Calculated properties

Sr<sub>3</sub>Te<sub>2</sub>Se in P-3m1, at a temperature of 300 K by r²SCAN+rVV10 → cubic forces at classical thermal displacements percent of harmonic 20, four phonon percent of heat carrying phonons scattering 14, tunnelling percent of conductivity 2
C<sub>8</sub>H<sub>7</sub>NO<sub>2</sub> in P2<sub>1</sub> by r²SCAN+rVV10 → mean Bader basin volume (C) 9.4 Å³, mean Bader basin volume (H) 5.4 Å³, mean Bader basin volume (O) 18.5 Å³, mean Bader basin volume (N) 13.5 Å³
P-4m2 InGaAs2(100) [zincblende (110)] on Pn-3m Cu2O(110) by r²SCAN+rVV10 with HSE06 band edges → valence offset (film less substrate) 0.45 eV, conduction offset (film less substrate) -0.94 eV
AlZn<sub>4</sub>Ag in F-43m by r2SCAN → formation energy 0.05 eV/atom
CrFeRbS<sub>3</sub> in P2<sub>1</sub>/m by r2SCAN → field gradient Vzz (Rb) -5.02 ×10²¹ V/m², field gradient's asymmetry (Rb) 0.70, quadrupole coupling size (Rb) 16.2 MHz, highest NQR line (Rb) 8.73 MHz, field gradient Vzz (Fe) -3.38 ×10²¹ V/m², field gradient's asymmetry (Fe) 0.09
TiCrBr<sub>6</sub> in C2/c by r²SCAN+U+rVV10 → magnetic moment 0.00 μB/atom
Be<sub>3</sub>Cd<sub>2</sub>STe<sub>4</sub> in R3m by PET-MAD-S 1.6+D3(BJ) (machine-learned potential) → bulk modulus 53 GPa
a-Tm<sub>0.9</sub>Y<sub>0.1</sub>O<sub>1.5</sub>/GaN interface by dielectric-dependent PBE0 (remark: a learned potential made the glass; 4f levels left out) → calculated insulator gap 5.814 eV
PtLa<sub>2</sub>BaO<sub>5</sub> (100) surface in P4/mbm, La termination above 2 O, from the bulk band edges by HSE06 → surface ionization energy 3.87 eV
Ru<sub>2</sub>Sc<sub>3</sub>Si<sub>4</sub> in C2/m by r2SCAN → resistivity times mean free path along worst axis 35.0 ×10⁻¹⁶ Ω m²
La6WO12 in R-3, O vacancy, site 18f at 0.04 0.81 0.4 by r²SCAN with HSE06 band edges (remark: further charges may be stable) → zero phonon line (hole capture at charge +1) 3.57 eV, relaxation energy (hole capture at charge +1) 0.73 eV, mean phonon energy (hole capture at charge +1) 47 meV, lower bound on the Huang Rhys factor (hole capture at charge +1) 15.7, classical barrier to nonradiative capture (hole capture at charge +1) 2.74 eV, emission peak if radiative (hole capture at charge +1) 2.83 eV
TiLuSbO<sub>6</sub> in P312 by r2SCAN → static dielectric constant 20.3
HT-TiPtGe in Pnma by r2SCAN → permittivity at 633 nm (ε1) 4.9, permittivity at 633 nm (ε2) 23
Ta<sub>3</sub>S<sub>5</sub> (1-13) surface in P1, 2 S (out of 5 S) termination above 5 Ta and, on the other side, 3 S (out of 5 S) termination above TaS<sub>5</sub>, pattern: 2 of 2 that end so by r2SCAN → mean surface energy 1.17 J/m², mean tensile surface stress averaged over directions 1.3 N/m
AlLaBa<sub>2</sub>S<sub>5</sub> in Cmc2<sub>1</sub>, at a temperature of 600 K by r²SCAN+rVV10 → lattice thermal conductivity within one 100 nm grain (a) 1.6 W/(m K), lattice thermal conductivity within one 100 nm grain (b) 0.55 W/(m K), lattice thermal conductivity within one 100 nm grain (c) 0.73 W/(m K)
ZrS<sub>2</sub> (zirconium disulfide) in P6<sub>3</sub>mc by HSE06 → electron effective mass 0.73 m_e
La2BiTh2SbO2NH in Pmm2 by HSE06 → calculated band gap 0.15 eV
diamond-cubic germanium in Fd-3m, H<sub>i</sub> defect by r²SCAN with HSE06 band edges → zero phonon line (electron capture at charge 0) 0.55 eV, relaxation energy (electron capture at charge 0) 1.00 eV
SrO(100) with a Ga(001) overlayer by r²SCAN+rVV10 (remark: this method failed a lab check: work of separation) → work of separation 1.00 J/m²
CaAg(010)/RhF<sub>3</sub>(01-12) by r²SCAN+rVV10 with HSE06 band edges (remark: this method failed a lab check: a barrier's change between two metals on one substrate) → electron barrier 1.51 eV, hole barrier 1.69 eV
WVO<sub>4</sub> in P-1 by r²SCAN+U → rms displacement along one axis at 0 K (V) 0.037 Å, rms displacement along one axis at 0 K (W) 0.026 Å, rms displacement along one axis at 0 K (O) 0.053 Å
Y5Sn3 in P63/mcm, Zn substituting for Sn, 1 in 12 by HSE06 → substitution energy 1.82 eV
VBaOF<sub>4</sub> in Fdd2 by r²SCAN+U and HSE06 → strongest infrared line 524 cm-1, strongest infrared line's intensity 367 km/mol, total infrared intensity 2286 km/mol, highest polar longitudinal frequency 1035 cm-1
Co<sub>2</sub>U in Fd-3m by r2SCAN → unscreened plasma energy of free electrons 3.12 eV, plasmonic quality −ε1/ε2 at 633 nm 0.11, sunlight absorbed by an opaque piece 34 %, daylight through a 10 nm film 12 %, mean interband ε2 from 800 to 2500 nm 72